First-principles data

r2SCAN+rVV10 predicts that Fr2S3 in Cmc21 has an electron effective mass along a of 0.37 m_0, an electron effective mass along the c axis of 0.67 m_0 and an electron effective mass me* along the b direction of 2.3 m_0.